{"formula": "tetragonal ZnAl2GeN4", "sg": "I-42m, no. 121", "xc": "r²SCAN", "isochoric heat capacity (50 K) [J/(mol K)]": 9.6, "isochoric heat capacity (100 K) [J/(mol K)]": 38.4, "isochoric heat capacity (200 K) [J/(mol K)]": 91.2, "isochoric heat capacity (298 K) [J/(mol K)]": 129.6, "isochoric heat capacity (600 K) [J/(mol K)]": 176.0, "isochoric heat capacity (1000 K) [J/(mol K)]": 190.4}
{"formula": "MnPtSnO6", "sg": "P42nm", "xc": "r²SCAN+U", "isochoric heat capacity (50 K) [J/(mol K)]": 17.1, "isochoric heat capacity (100 K) [J/(mol K)]": 58.5, "isochoric heat capacity (200 K) [J/(mol K)]": 121.5, "isochoric heat capacity (298 K) [J/(mol K)]": 160.2, "isochoric heat capacity (600 K) [J/(mol K)]": 203.4, "isochoric heat capacity (1000 K) [J/(mol K)]": 216.9}
{"formula": "orthorhombic Mg2OSe", "sg": "Pmmn, no. 59", "xc": "r²SCAN", "isochoric heat capacity (50 K) [J/(mol K)]": 14.0, "isochoric heat capacity (100 K) [J/(mol K)]": 40.0, "isochoric heat capacity (200 K) [J/(mol K)]": 71.2, "isochoric heat capacity (298 K) [J/(mol K)]": 84.0, "isochoric heat capacity (600 K) [J/(mol K)]": 95.2, "isochoric heat capacity (1000 K) [J/(mol K)]": 98.0}
{"formula": "NbPt3", "sg": "Pmmn", "xc": "r²SCAN", "isochoric heat capacity (50 K) [J/(mol K)]": 37.6, "isochoric heat capacity (100 K) [J/(mol K)]": 73.6, "isochoric heat capacity (200 K) [J/(mol K)]": 92.0, "isochoric heat capacity (298 K) [J/(mol K)]": 96.0, "isochoric heat capacity (600 K) [J/(mol K)]": 98.8, "isochoric heat capacity (1000 K) [J/(mol K)]": 99.6}